Calculated properties

orthorhombic ordered BaSe0.25S0.5Te0.25 [Pmmm, No. 47]
functional: BEEF-vdW
unit cell volume (8 atoms): 301.4 Å³

tetragonal Sn2CuCoZr2 [P-4m2, No. 115]
functional: DFT (r2SCAN)
unit cell volume: 116.2 Å³
number of atoms in the cell: 6
volume per atom: 19.36 Å³

trigonal In2Rh3Mg [P-3m1, No. 164]
functional: DFT (r2SCAN)
cell volume V: 95.21 Å³
number of formula units Z: 1

rucklidgeite (Bi2PbTe4)
functional: SCAN+rVV10
unit cell volume (hexagonal axes): 716.4 Å³
number of atoms in the cell: 21

Ge7SnSi2 [Imm2]
functional: DFT-PBE
unit cell volume: 487.8 Å³
number of formula units Z: 2

orthorhombic Ru2Lu3Ge3 [Cmcm, No. 63]
functional: DFT (r2SCAN)
unit cell volume (32 atoms): 606.1 Å³
volume per atom: 18.94 Å³

orthorhombic copper germanium selenide [Imm2, No. 44]
functional: DFT-PBEsol
cell volume V (Z = 2): 253.9 Å³

tetragonal Ga2CuAuSe4 [I-4, No. 82]
functional: PBEsol+D3(BJ)
conventional cell volume: 357.5 Å³
number of atoms in the cell: 16

orthorhombic PbGe3 [Cmcm, No. 63]
functional: DFT (r2SCAN)
unit-cell volume: 434.4 Å³
number of formula units Z: 4

tetragonal Cu6AgIr [P4/mmm, No. 123]
functional: PET-MAD-S 1.6 (machine-learned potential)
volume of the conventional unit cell: 100.7 Å³
number of atoms in the cell: 8

tetragonal AlKSiO4 [I-4, No. 82]
functional: DFT (r2SCAN)
cell volume (14 atoms): 215.1 Å³

orthorhombic Cd2ZnMgTe4 [Amm2, No. 38]
functional: DFT-PBEsol
volume of the conventional unit cell: 516.9 Å³
number of formula units Z: 2
volume per atom: 32.31 Å³

orthorhombic RuSc2Y [Immm, No. 71]
functional: DFT (r2SCAN)
conventional cell volume (Z = 2): 179.1 Å³
volume per atom: 22.39 Å³

monoclinic Al2RhRu [Pm, No. 6]
functional: DFT-PBE
conventional cell volume: 161.9 Å³
number of atoms in the cell: 12

monoclinic C12H12F8I2N2 [P21/c, No. 14]
functional: r2SCAN+rVV10
conventional cell volume (72 atoms): 823.0 Å³

rhombohedral CuGdSTe [R-3m, No. 166]
functional: PET-OMat-S (machine-learned potential)
cell volume V (hexagonal axes): 582.1 Å³
number of formula units Z: 6

AgInS2 [Fdd2]
functional: DFT-PBEsol
conventional cell volume: 763.2 Å³
number of formula units Z: 8
volume per atom: 23.85 Å³

hexagonal hafnium nitride (HfN) [P63/mmc, No. 194]
functional: DFT (r2SCAN)
unit-cell volume: 46.03 Å³
number of formula units Z: 2

rhombohedral ordered Cd0.75Zn0.25Se [R3m, No. 160]
functional: r2SCAN+rVV10
unit cell volume (hexagonal axes): 644.4 Å³
number of atoms in the cell: 24

tetragonal Mo4W5 [I4/mmm, No. 139]
functional: DFT (r2SCAN)
volume of the unit cell (Z = 2): 284.2 Å³

tetragonal NiCo2Ir [I4/mmm, No. 139]
functional: DFT (r2SCAN)
remark: doubtful: a missing or small moment may come from starting with too little spin, or none
conventional cell volume: 89.59 Å³
number of formula units Z: 2

orthorhombic NiPtMoNb [Pmmm, No. 47]
functional: DFT-PBEsol
unit cell volume: 57.43 Å³
number of atoms in the cell: 4

tetragonal CrWO6 [P4/mmm, No. 123]
functional: MACE-MPA-0 (machine-learned potential)
unit cell volume (Z = 1): 109.1 Å³

orthorhombic Na2RbH3 [Immm, No. 71]
functional: DFT-PBEsol
unit cell volume: 215.9 Å³
number of atoms in the cell: 12

cubic Ca3AsBi [Pm-3m, No. 221]
functional: LDA+SOC
unit cell volume: 156.7 Å³
number of atoms in the cell: 5
volume per atom: 31.35 Å³

tetragonal manganese sulfide (MnS) [I-4m2, No. 119]
functional: MACE-MPA-0 (machine-learned potential)
remark: doubtful
unit cell volume (Z = 2): 91.17 Å³

tetragonal FeBaB [P4/nmm, No. 129]
functional: r2SCAN+rVV10
cell volume V: 132.6 Å³
number of atoms in the cell: 6

rock-salt gallium arsenide
functional: GFN1-xTB (tight binding)
cell volume: 157.0 Å³
number of formula units Z: 4

monoclinic C13H13CuN3O3 [P21, No. 4]
functional: r2SCAN+rVV10
unit-cell volume: 648.1 Å³
number of formula units Z: 2

trigonal Ga6N3PAs2 [P3m1, No. 156]
functional: PET-OMAD-S (machine-learned potential)
volume of the unit cell (Z = 2): 388.5 Å³

hexagonal NbNaSe2 [P63/mmc, No. 194]
functional: DFT (LDA)
cell volume: 155.2 Å³
number of formula units Z: 2

In3GaAlSb5 [Imm2]
functional: DFT (r2SCAN)
volume of the conventional unit cell: 654.3 Å³
number of atoms in the cell: 20